DFT results

With SCAN, we obtain for ZrTi5O3 [P31m] (remark: doubtful: it includes the strain energy of another functional's geometry) an energy of mixing from Ti2O and Zr2O in the P-3m1 structure of 43.81 meV/atom.